First-principles data

ordered Rb$_{0.5}$Cs$_{0.5}$O$_{3}$ [#65]; hybrid DFT (HSE06); ΔH$_{f}$: -0.3 eV atom⁻¹
Fm-3m SrTe(100)/Fdd2 PtF$_{4}$(100) stack; r2SCAN+rVV10 with HSE06 band edges; VBO (SrTe − PtF$_{4}$): 1.78 eV; CBO (SrTe − PtF$_{4}$): 0.675 eV
Ti$_{2}$C [#227]; r2SCAN with HSE06's edges; n-type Schottky barrier height on GaN(10−10) (r2SCAN with HSE06 band edges): 1.19 eV; Schottky barrier height for holes φ$_{Bp}$ at the GaN(10−10) contact, calculated with r2SCAN and HSE06 band-edge positions: 2.00 eV
CaCo$_{2}$N$_{2}$ [#164]; DFT (r2SCAN); bulk modulus K: 135 GPa
Na$_{2}$PuCl$_{5}$ [#63]; r2SCAN+rVV10; ΔH$_{f}$: -2.2 eV atom⁻¹
RhPd$_{12}$Pt$_{3}$ [#123]; DFT (r2SCAN); ΔH$_{f}$: 0.0 eV atom⁻¹
Y$_{2}$Mn$_{4}$Al$_{3}$C$_{3}$ [#15]; DFT (r2SCAN); electronic density of states at the Fermi level N(E$_{F}$): 0.49 per eV per atom
La$_{2}$Ni$_{4}$AuGe$_{3}$ [#115]; DFT (r2SCAN); interband imaginary permittivity ε″ at 3 eV: 9.3; interband imaginary permittivity ε″ at 5 eV: 7.4